| Crystal | Symmetry | Case | Theory | Remark | Formation energy with Fermi level in mid gap [eV] |
|---|---|---|---|---|---|
| Mg2SnSiAs4 | I-4 | Mg vacancy, site 2c at 0 0.5 0.25, in the growth that favours it most | r2SCAN+rVV10 with HSE06 band edges | further charges may be stable | 1.64 |
| Ba₂Ca(BO₃)₂ | #12 | Vac_O center, site 8j at 0.02 0.28 0.27, in the growth that favours it most | r2SCAN with HSE06 band edges | - | 1.09 |
| Ba2CaPd3O6 | Fmmm | Co on Pd's site, site 8g at 0.33 0 0, in the growth that favours it most | r2SCAN with HSE06 band edges | further charges may be stable | 0.51 |
| MgZn₂Se₃ | #9 | Vac_Mg center, in the growth that favours it most | r2SCAN with HSE06 band edges | - | 1.33 |
| TmMoO₄F | #12 | Hᵢ center, in the growth that favours it most | r2SCAN with HSE06 band edges | - | 0.21 |
| CsGaSe3 | P21/c | Cs vacancy, in the growth that favours it most | r2SCAN+rVV10 with HSE06 band edges | further charges may be stable | 0.25 |
| Na₂Te₂O₅ | #15 | Pr_Na center, site 8f at 0.17 0.01 0.71, in the growth that favours it most | r2SCAN with HSE06 band edges | further charges may be stable | 1.89 |
| Cu2CdSnSe2S2 | Fmm2 | S on Se's site, in the growth that favours it most | r2SCAN with HSE06 band edges | - | 0.02 |
| 1T-PtS₂ | - | Cl_S center, in the growth that favours it most | r2SCAN+rVV10 with HSE06 band edges | - | 1.40 |
| Sr₂CaO₃ | #164 | Fe_Ca center, in the growth that favours it most | r2SCAN with HSE06 band edges | - | 1.48 |
| Mg5ZnO6 | C2/m | Li on Mg's site, site 4g at 0 0.33 0, in the growth that favours it most | r2SCAN with HSE06 band edges | further charges may be stable | -0.60 |
| BiBO₃ | #14 | Oᵢ center, in the growth that favours it most | r2SCAN with HSE06 band edges | further charges may be stable | 0.04 |
| GaAs | - | Taᵢ center, in the growth that favours it most | r2SCAN with HSE06 band edges | - | 4.45 |
| ordered CuIn₀.₅Al₀.₅S₂ | #82 | Sn_In center, in the growth that favours it most | r2SCAN with HSE06 band edges | - | 0.61 |
| ZrTiO4 | P2/c | Fe on Zr's site, in the growth that favours it most | r2SCAN with HSE06 band edges | further charges may be stable | 1.35 |
| Sb₂S₃ | #12 | N_S center, site 4i at 0.29 0 0.37, in the growth that favours it most | r2SCAN+rVV10 with HSE06 band edges | further charges may be stable | 2.26 |
| Cu₂HgIn₂S₅ | #8 | Fe_Cu center, site 2a at 0 0 0, in the growth that favours it most | r2SCAN with HSE06 band edges | further charges may be stable | 0.46 |
| Cu₂SiTe₃ | #9 | Hᵢ center, in the growth that favours it most | r2SCAN+rVV10 with HSE06 band edges | - | 0.98 |
| K₂Zn(H₂P₂O₇)₂·2H₂O | #2 | Vac_K center, in the growth that favours it most | r2SCAN with HSE06 band edges | further charges may be stable | 0.10 |
| WSeS | #164 | Vac_W center, in the growth that favours it most | r2SCAN+rVV10 with HSE06 band edges | - | 3.77 |
| Ba₂SrSeO₆ | #225 | Oᵢ center, in the growth that favours it most | r2SCAN with HSE06 band edges | further charges may be stable | 2.70 |
| Sr₇GeN₆ | #60 | Sm_Sr center, site 8d at 0.2 0.39 0.12, in equilibrium with the phases into which the crystal would decompose | r2SCAN with HSE06 band edges | - | 0.10 |
| ZrGeO4 | I41/a | Ge on Zr's site, in the growth that favours it most | r2SCAN with HSE06 band edges | further charges may be stable | 2.49 |
| AgAuCl₄ | #15 | Cd_Ag center, in equilibrium with the phases into which the crystal would decompose | r2SCAN+rVV10 with HSE06 band edges | further charges may be stable | 0.46 |
| Hg3CdS4 | I-42m | In on Cd's site, in the growth that favours it most | r2SCAN+rVV10 with HSE06 band edges | Its formation energy is below zero at every Fermi level, so either the crystal takes up this defect in bulk, or a competing phase that would limit it isn't listed | -0.55 |
| ZrSi₂O₆ | #15 | Si_Zr center, in the growth that favours it most | r2SCAN with HSE06 band edges | further charges may be stable | 2.03 |
| CaSe₂O₅ | #61 | Li_Ca center, in the growth that favours it most | r2SCAN with HSE06 band edges | - | 0.40 |
| ordered Ga₁.₅Al₀.₅O₃ | #148 | F_O center, site 18f at 0.01 0.7 0.12, in the growth that favours it most | r2SCAN with HSE06 band edges | - | -0.34 |
| NaGaO2 | Pna21 | Na vacancy, in the growth that favours it most | r2SCAN with HSE06 band edges | further charges may be stable | 1.42 |
| Sr₃P₆O₆N₈ | #147 | Si_N center, site 6g at 0.03 0.33 0.39, in equilibrium with the phases into which the crystal would decompose | r2SCAN with HSE06 band edges | - | 6.59 |
| Sc₄In₂O₉ | #165 | Vac_In center, in the growth that favours it most | r2SCAN with HSE06 band edges | - | 2.04 |
| InAlSb2 | P-4m2 | Mg on Al's site, in the growth that favours it most | r2SCAN+rVV10 with HSE06 band edges | - | 0.08 |